DFT results

r²SCAN predicts that SiGe (P$\bar{3}$m1) (-0.75% biaxial strain parallel to (0001)) has an energy relative to the unstrained cell of 1.738 meV/atom and a mean in-plane stress, positive in tension of -1.650 GPa.
r²SCAN predicts that BaPtSb (P$\bar{6}$m2) has a resistivity rise at 300 K of 0.34 % per K, a resistivity at 77 K of 9.8 μΩ cm, a resistivity of 8nm wire along best of three axes at 300 K of 41 μΩ cm, a current weighted mean free path at 300 K of 4.3 nm, a Drude lifetime at 300 K of 6.1 fs and an electronic thermal conductivity by Wiedemann Franz at 300 K of 17 W/(m K).
HSE06+TS (on r²SCAN+rVV10's structures) predicts that 1T-vanadium(IV) selenide (P$\bar{3}$m1) (scheme: MBD-FI, parts: layers) has an exfoliation energy in HSE06+TS of 31.14 meV/Å².
r²SCAN gives amorphous Co$_{0.68}$B$_{0.26}$Ta$_{0.06}$ (remark: a learned potential made the glass) a harmonic heat capacity (500 K) of 0.432 J/(g K) and a harmonic heat capacity (600 K) of 0.441 J/(g K).
r²SCAN predicts that wurtzite-derived magnesium germanium nitride has a density of 4.41 g/cm³, an energy above competing phases of -257 meV/atom and a cohesive energy of 4.51 eV/atom. Measurements on MgGeN2 (Pna21) find a density of 4.41 g/cm³ (X-ray density, X-ray powder diffraction).
r²SCAN predicts that Ti$_{2}$TaPd (P4/mmm) has an interband ε2 (3 eV) of 14 and an interband ε2 (5 eV) of 10.
r²SCAN predicts that W$_{2}$CoPt (I4/mmm) has an elastic constant (C11) of 356 GPa, an elastic constant (C12) of 272 GPa, an elastic constant (C13) of 213 GPa, an elastic constant (C33) of 441 GPa, an elastic constant (C44) of 173 GPa and an elastic constant (C66) of 240 GPa.
r²SCAN gives Ag3(NO3)2(N3) (Cmc21) a mean electron effective mass of 2.20 electron masses.
GGA-PBEsol predicts that cotunnite hafnium(IV) oxide (Pnma) (-2% [010] uniaxial strain) has an energy relative to the unstrained cell of 3.613 meV/atom and a uniaxial stress, positive in tension of -5.985 GPa.
r²SCAN gives FeCo$_{3}$ (Pm$\bar{3}$m) a bulk modulus of 202 GPa.
r²SCAN and r²SCAN+rVV10 predicts that Ba4P2O (Cmce) (remark: has imaginary modes) has an electronic permittivity of 7.06, a refractive index of 2.66, a birefringence of 0.180, a reflectance below the gap of 0.205, an electronic polarisability of 35.1 Å³ per formula unit and a highest polar longitudinal frequency of 397 cm-1.
r²SCAN+rVV10 predicts that C24H24I2S2Si2 (P-1) has an electron mass (at 7° from the normal to the bc plane) of 2.7 m_e and an electron mass (at 2° from b) of 9.7 m_e.